{"formula": "Sc4O4Se3", "sg": "Amm2, No. 38", "case": "negative charge carriers (e⁻)", "xc": "r2SCAN with spin–orbit coupling", "remark": "The undoped crystal's own electrons and holes change the coefficient by 10 μV/K or more up to 10¹⁸ per cm³ at 900 K, and the second set's often at heavier doping and lower temperature too. Those values hang on the gap, and on giving electrons and holes the same relaxation time. r2SCAN usually makes a gap too narrow. HSE06 gives these bands a gap of 1.39 eV", "thermopower S with 1e+18 carriers/cm³ at 900 K [μV K⁻¹]": -478, "thermopower S with 1e+19 carriers/cm³ at 900 K [μV K⁻¹]": -429, "thermopower S with 1e+20 carriers/cm³ at 900 K [μV K⁻¹]": -234, "thermopower S with 1e+21 carriers/cm³ at 900 K [μV K⁻¹]": -57}
{"formula": "Sc3GaC", "sg": "Pm-3m", "case": "holes", "xc": "HSE06 with spin–orbit coupling", "thermopower S with 1e+18 carriers/cm³ at 900 K [μV K⁻¹]": -11, "thermopower S with 1e+19 carriers/cm³ at 900 K [μV K⁻¹]": -8, "thermopower S with 1e+20 carriers/cm³ at 900 K [μV K⁻¹]": 15, "thermopower S with 1e+21 carriers/cm³ at 900 K [μV K⁻¹]": 99}
{"formula": "AgSn2(PO4)3", "sg": "R-3c", "case": "holes", "xc": "r2SCAN with spin–orbit coupling", "remark": "The holes are so heavy that they may hop rather than move in bands, which the calculation assumes", "thermopower S with 1e+18 carriers/cm³ at 900 K [μV K⁻¹]": 796, "thermopower S with 1e+19 carriers/cm³ at 900 K [μV K⁻¹]": 597, "thermopower S with 1e+20 carriers/cm³ at 900 K [μV K⁻¹]": 398, "thermopower S with 1e+21 carriers/cm³ at 900 K [μV K⁻¹]": 198}
{"formula": "SrBiF7", "sg": "P2_1/m, No. 11", "case": "p-type conduction", "xc": "HSE06 with spin–orbit coupling", "remark": "The holes are so heavy that they may hop rather than move in bands, which the calculation assumes", "thermopower S with 1e+18 carriers/cm³ at 900 K [μV K⁻¹]": 872, "thermopower S with 1e+19 carriers/cm³ at 900 K [μV K⁻¹]": 674, "thermopower S with 1e+20 carriers/cm³ at 900 K [μV K⁻¹]": 476, "thermopower S with 1e+21 carriers/cm³ at 900 K [μV K⁻¹]": 280}
{"formula": "Bi(SO4)F", "sg": "C2/m, No. 12", "case": "negative charge carriers (e⁻)", "xc": "HSE06 with spin–orbit coupling", "thermopower S with 1e+18 carriers/cm³ at 900 K [μV K⁻¹]": -725, "thermopower S with 1e+19 carriers/cm³ at 900 K [μV K⁻¹]": -527, "thermopower S with 1e+20 carriers/cm³ at 900 K [μV K⁻¹]": -331, "thermopower S with 1e+21 carriers/cm³ at 900 K [μV K⁻¹]": -153}
{"formula": "LuBi2O4Cl", "sg": "P4/mmm, No. 123", "case": "negative charge carriers (e⁻)", "xc": "HSE06 with spin–orbit coupling", "thermopower S with 1e+18 carriers/cm³ at 900 K [μV K⁻¹]": -490, "thermopower S with 1e+19 carriers/cm³ at 900 K [μV K⁻¹]": -295, "thermopower S with 1e+20 carriers/cm³ at 900 K [μV K⁻¹]": -124}
{"formula": "Au2SbS2", "sg": "C2/m", "case": "holes", "xc": "r2SCAN with spin–orbit coupling", "remark": "The undoped crystal's own electrons and holes change the coefficient by 10 μV/K or more up to 10¹⁸ per cm³ at 600 K and up to 10¹⁹ at 900 K, and the second set's often at heavier doping and lower temperature too. Those values, of which some even have their sign reversed, hang on the gap, and on giving electrons and holes the same relaxation time. r2SCAN usually makes a gap too narrow. HSE06 gives these bands a gap of 1.18 eV", "thermopower S with 1e+18 carriers/cm³ at 900 K [μV K⁻¹]": -246, "thermopower S with 1e+19 carriers/cm³ at 900 K [μV K⁻¹]": 362, "thermopower S with 1e+20 carriers/cm³ at 900 K [μV K⁻¹]": 347, "thermopower S with 1e+21 carriers/cm³ at 900 K [μV K⁻¹]": 167}
{"formula": "Bi2S6O21", "sg": "P-1, No. 2", "case": "negative charge carriers (e⁻)", "xc": "HSE06 with spin–orbit coupling", "remark": "The electrons are so heavy that they may hop rather than move in bands, which the calculation assumes", "thermopower S with 1e+18 carriers/cm³ at 900 K [μV K⁻¹]": -738, "thermopower S with 1e+19 carriers/cm³ at 900 K [μV K⁻¹]": -539, "thermopower S with 1e+20 carriers/cm³ at 900 K [μV K⁻¹]": -340, "thermopower S with 1e+21 carriers/cm³ at 900 K [μV K⁻¹]": -131}
{"formula": "Cu2MgSiS4", "sg": "Pmn2_1, No. 31", "case": "negative charge carriers (e⁻)", "xc": "HSE06 with spin–orbit coupling", "thermopower S with 1e+18 carriers/cm³ at 900 K [μV K⁻¹]": -600, "thermopower S with 1e+19 carriers/cm³ at 900 K [μV K⁻¹]": -407, "thermopower S with 1e+20 carriers/cm³ at 900 K [μV K⁻¹]": -245, "thermopower S with 1e+21 carriers/cm³ at 900 K [μV K⁻¹]": -122}
{"formula": "K2Sn2S5", "sg": "C2/c, No. 15", "case": "negative charge carriers (e⁻)", "xc": "HSE06 with spin–orbit coupling", "thermopower S with 1e+18 carriers/cm³ at 900 K [μV K⁻¹]": -654, "thermopower S with 1e+19 carriers/cm³ at 900 K [μV K⁻¹]": -457, "thermopower S with 1e+20 carriers/cm³ at 900 K [μV K⁻¹]": -266, "thermopower S with 1e+21 carriers/cm³ at 900 K [μV K⁻¹]": -93}
{"formula": "TiSnF6", "sg": "C2/c, No. 15", "case": "p-type conduction", "xc": "r2SCAN with spin–orbit coupling", "thermopower S with 1e+18 carriers/cm³ at 900 K [μV K⁻¹]": 770, "thermopower S with 1e+19 carriers/cm³ at 900 K [μV K⁻¹]": 571, "thermopower S with 1e+20 carriers/cm³ at 900 K [μV K⁻¹]": 373, "thermopower S with 1e+21 carriers/cm³ at 900 K [μV K⁻¹]": 179}
{"formula": "ordered Ga0.5Al1.5O3", "sg": "R-3, No. 148", "case": "p-type conduction", "xc": "HSE06 with spin–orbit coupling", "thermopower S with 1e+18 carriers/cm³ at 900 K [μV K⁻¹]": 866, "thermopower S with 1e+19 carriers/cm³ at 900 K [μV K⁻¹]": 668, "thermopower S with 1e+20 carriers/cm³ at 900 K [μV K⁻¹]": 469, "thermopower S with 1e+21 carriers/cm³ at 900 K [μV K⁻¹]": 271}
{"formula": "Zn3BeSe4", "sg": "I-42m", "case": "electrons", "xc": "r2SCAN with spin–orbit coupling", "thermopower S with 1e+18 carriers/cm³ at 900 K [μV K⁻¹]": -408, "thermopower S with 1e+19 carriers/cm³ at 900 K [μV K⁻¹]": -218, "thermopower S with 1e+20 carriers/cm³ at 900 K [μV K⁻¹]": -82}
{"formula": "KZn(CO3)F", "sg": "P-6c2, No. 188", "case": "p-type conduction", "xc": "HSE06 with spin–orbit coupling", "thermopower S with 1e+18 carriers/cm³ at 900 K [μV K⁻¹]": 867, "thermopower S with 1e+19 carriers/cm³ at 900 K [μV K⁻¹]": 669, "thermopower S with 1e+20 carriers/cm³ at 900 K [μV K⁻¹]": 470, "thermopower S with 1e+21 carriers/cm³ at 900 K [μV K⁻¹]": 272}
{"formula": "Be3N2", "sg": "Ia-3", "case": "electrons", "xc": "r2SCAN with spin–orbit coupling", "thermopower S with 1e+18 carriers/cm³ at 900 K [μV K⁻¹]": -584, "thermopower S with 1e+19 carriers/cm³ at 900 K [μV K⁻¹]": -387, "thermopower S with 1e+20 carriers/cm³ at 900 K [μV K⁻¹]": -202, "thermopower S with 1e+21 carriers/cm³ at 900 K [μV K⁻¹]": -71}
{"formula": "α-Hg2MoO4", "case": "p-type conduction", "xc": "HSE06 with spin–orbit coupling", "thermopower S with 1e+18 carriers/cm³ at 900 K [μV K⁻¹]": 707, "thermopower S with 1e+19 carriers/cm³ at 900 K [μV K⁻¹]": 509, "thermopower S with 1e+20 carriers/cm³ at 900 K [μV K⁻¹]": 315, "thermopower S with 1e+21 carriers/cm³ at 900 K [μV K⁻¹]": 138}
{"formula": "Zr2Pd2InSb", "sg": "I-42d", "case": "electrons", "xc": "r2SCAN with spin–orbit coupling", "remark": "The undoped crystal's own electrons and holes change the coefficient by 10 μV/K or more up to 10¹⁸ per cm³ at 600 K and up to 10¹⁹ at 900 K, and the second set's often at heavier doping and lower temperature too. Those values hang on the gap, and on giving electrons and holes the same relaxation time. HSE06 gives these bands a gap of 0.63 eV", "thermopower S with 1e+18 carriers/cm³ at 900 K [μV K⁻¹]": -171, "thermopower S with 1e+19 carriers/cm³ at 900 K [μV K⁻¹]": -261, "thermopower S with 1e+20 carriers/cm³ at 900 K [μV K⁻¹]": -293, "thermopower S with 1e+21 carriers/cm³ at 900 K [μV K⁻¹]": -124}
{"formula": "cubic double perovskite Ba2ScTaO6", "case": "negative charge carriers (e⁻)", "xc": "r2SCAN with spin–orbit coupling", "thermopower S with 1e+18 carriers/cm³ at 900 K [μV K⁻¹]": -728, "thermopower S with 1e+19 carriers/cm³ at 900 K [μV K⁻¹]": -530, "thermopower S with 1e+20 carriers/cm³ at 900 K [μV K⁻¹]": -335, "thermopower S with 1e+21 carriers/cm³ at 900 K [μV K⁻¹]": -160}
{"formula": "monticellite (CaMgSiO4)", "sg": "Pnma", "case": "holes", "xc": "r2SCAN with spin–orbit coupling", "thermopower S with 1e+18 carriers/cm³ at 900 K [μV K⁻¹]": 876, "thermopower S with 1e+19 carriers/cm³ at 900 K [μV K⁻¹]": 678, "thermopower S with 1e+20 carriers/cm³ at 900 K [μV K⁻¹]": 480, "thermopower S with 1e+21 carriers/cm³ at 900 K [μV K⁻¹]": 283}
{"formula": "ordered SnSe0.5S0.5", "sg": "Pmn2_1, No. 31", "case": "negative charge carriers (e⁻)", "xc": "r2SCAN with spin–orbit coupling", "remark": "The undoped crystal's own electrons and holes change the coefficient by 10 μV/K or more up to 10¹⁸ per cm³ at 900 K, and the second set's often at heavier doping and lower temperature too. Those values hang on the gap, and on giving electrons and holes the same relaxation time. r2SCAN usually makes a gap too narrow. HSE06 gives these bands a gap of 1.01 eV", "thermopower S with 1e+18 carriers/cm³ at 900 K [μV K⁻¹]": -504, "thermopower S with 1e+19 carriers/cm³ at 900 K [μV K⁻¹]": -401, "thermopower S with 1e+20 carriers/cm³ at 900 K [μV K⁻¹]": -233, "thermopower S with 1e+21 carriers/cm³ at 900 K [μV K⁻¹]": -108}
{"formula": "BiAlTeO6", "sg": "P-31c, No. 163", "case": "p-type conduction", "xc": "r2SCAN with spin–orbit coupling", "thermopower S with 1e+18 carriers/cm³ at 900 K [μV K⁻¹]": 682, "thermopower S with 1e+19 carriers/cm³ at 900 K [μV K⁻¹]": 484, "thermopower S with 1e+20 carriers/cm³ at 900 K [μV K⁻¹]": 293, "thermopower S with 1e+21 carriers/cm³ at 900 K [μV K⁻¹]": 138}
{"formula": "Y3NTe3", "sg": "P21/c", "case": "electrons", "xc": "r2SCAN with spin–orbit coupling", "thermopower S with 1e+18 carriers/cm³ at 900 K [μV K⁻¹]": -701, "thermopower S with 1e+19 carriers/cm³ at 900 K [μV K⁻¹]": -509, "thermopower S with 1e+20 carriers/cm³ at 900 K [μV K⁻¹]": -313, "thermopower S with 1e+21 carriers/cm³ at 900 K [μV K⁻¹]": -126}
{"formula": "Ba2ZrTiN4", "sg": "P4mm, No. 99", "case": "negative charge carriers (e⁻)", "xc": "r2SCAN with spin–orbit coupling", "remark": "The undoped crystal's own electrons and holes change the coefficient by 10 μV/K or more up to 10¹⁸ per cm³ at 900 K, and the second set's often at heavier doping and lower temperature too. Those values hang on the gap, and on giving electrons and holes the same relaxation time. r2SCAN usually makes a gap too narrow. HSE06 gives these bands a gap of 1.86 eV", "thermopower S with 1e+18 carriers/cm³ at 900 K [μV K⁻¹]": -548, "thermopower S with 1e+19 carriers/cm³ at 900 K [μV K⁻¹]": -362, "thermopower S with 1e+20 carriers/cm³ at 900 K [μV K⁻¹]": -166}
{"formula": "Y2Be2GeO7", "sg": "P-42_1m, No. 113", "case": "negative charge carriers (e⁻)", "xc": "r2SCAN with spin–orbit coupling", "thermopower S with 1e+18 carriers/cm³ at 900 K [μV K⁻¹]": -560, "thermopower S with 1e+19 carriers/cm³ at 900 K [μV K⁻¹]": -363, "thermopower S with 1e+20 carriers/cm³ at 900 K [μV K⁻¹]": -177, "thermopower S with 1e+21 carriers/cm³ at 900 K [μV K⁻¹]": -49}
{"formula": "Sm3GaC", "sg": "Pm-3m, No. 221", "case": "negative charge carriers (e⁻)", "xc": "r2SCAN with spin–orbit coupling", "remark": "The undoped crystal's own electrons and holes change the coefficient by 10 μV/K or more up to 10²¹ per cm³ at 300 K, up to 10²¹ at 600 K and up to 10²¹ at 900 K, and the second set's often at heavier doping and lower temperature too. Those values, of which some even have their sign reversed, hang on the overlap, and on giving electrons and holes the same relaxation time. r2SCAN can close a real gap", "thermopower S with 1e+18 carriers/cm³ at 900 K [μV K⁻¹]": 26, "thermopower S with 1e+19 carriers/cm³ at 900 K [μV K⁻¹]": 25, "thermopower S with 1e+20 carriers/cm³ at 900 K [μV K⁻¹]": 19, "thermopower S with 1e+21 carriers/cm³ at 900 K [μV K⁻¹]": -41}
{"formula": "Ca2VN3", "sg": "C2/c, No. 15", "case": "negative charge carriers (e⁻)", "xc": "HSE06 with spin–orbit coupling", "thermopower S with 1e+18 carriers/cm³ at 900 K [μV K⁻¹]": -760, "thermopower S with 1e+19 carriers/cm³ at 900 K [μV K⁻¹]": -561, "thermopower S with 1e+20 carriers/cm³ at 900 K [μV K⁻¹]": -363, "thermopower S with 1e+21 carriers/cm³ at 900 K [μV K⁻¹]": -169}
{"formula": "CsCl-type TiRu", "case": "p-type conduction", "xc": "r2SCAN with spin–orbit coupling", "remark": "The undoped crystal's own electrons and holes change the coefficient by 10 μV/K or more up to 10²¹ per cm³ at 300 K, up to 10²¹ at 600 K and up to 10²¹ at 900 K, and the second set's often at heavier doping and lower temperature too. Those values hang on the overlap, and on giving electrons and holes the same relaxation time. HSE06 gives these bands no gap", "thermopower S with 1e+18 carriers/cm³ at 900 K [μV K⁻¹]": 10, "thermopower S with 1e+19 carriers/cm³ at 900 K [μV K⁻¹]": 10, "thermopower S with 1e+20 carriers/cm³ at 900 K [μV K⁻¹]": 10, "thermopower S with 1e+21 carriers/cm³ at 900 K [μV K⁻¹]": 11}
{"formula": "Pb2(HF2)(PF6)F2", "sg": "P-1", "case": "holes", "xc": "HSE06 with spin–orbit coupling", "thermopower S with 1e+18 carriers/cm³ at 900 K [μV K⁻¹]": 779, "thermopower S with 1e+19 carriers/cm³ at 900 K [μV K⁻¹]": 581, "thermopower S with 1e+20 carriers/cm³ at 900 K [μV K⁻¹]": 383, "thermopower S with 1e+21 carriers/cm³ at 900 K [μV K⁻¹]": 186}
{"formula": "BaSc2Si3O10", "sg": "P21/m", "case": "electrons", "xc": "r2SCAN with spin–orbit coupling", "remark": "The electrons are so heavy that they may hop rather than move in bands, which the calculation assumes", "thermopower S with 1e+18 carriers/cm³ at 900 K [μV K⁻¹]": -873, "thermopower S with 1e+19 carriers/cm³ at 900 K [μV K⁻¹]": -674, "thermopower S with 1e+20 carriers/cm³ at 900 K [μV K⁻¹]": -476, "thermopower S with 1e+21 carriers/cm³ at 900 K [μV K⁻¹]": -276}
{"formula": "CaNbVO6", "sg": "P-31c, No. 163", "case": "negative charge carriers (e⁻)", "xc": "HSE06 with spin–orbit coupling", "remark": "The electrons are so heavy that they may hop rather than move in bands, which the calculation assumes", "thermopower S with 1e+18 carriers/cm³ at 900 K [μV K⁻¹]": -867, "thermopower S with 1e+19 carriers/cm³ at 900 K [μV K⁻¹]": -669, "thermopower S with 1e+20 carriers/cm³ at 900 K [μV K⁻¹]": -470, "thermopower S with 1e+21 carriers/cm³ at 900 K [μV K⁻¹]": -271}
{"formula": "HP-Bi2O3", "case": "p-type conduction", "xc": "r2SCAN with spin–orbit coupling", "thermopower S with 1e+18 carriers/cm³ at 900 K [μV K⁻¹]": 767, "thermopower S with 1e+19 carriers/cm³ at 900 K [μV K⁻¹]": 569, "thermopower S with 1e+20 carriers/cm³ at 900 K [μV K⁻¹]": 371, "thermopower S with 1e+21 carriers/cm³ at 900 K [μV K⁻¹]": 177}
{"formula": "CaTiTeO6", "sg": "P312, No. 149", "case": "negative charge carriers (e⁻)", "xc": "r2SCAN with spin–orbit coupling", "thermopower S with 1e+18 carriers/cm³ at 900 K [μV K⁻¹]": -660, "thermopower S with 1e+19 carriers/cm³ at 900 K [μV K⁻¹]": -462, "thermopower S with 1e+20 carriers/cm³ at 900 K [μV K⁻¹]": -268, "thermopower S with 1e+21 carriers/cm³ at 900 K [μV K⁻¹]": -98}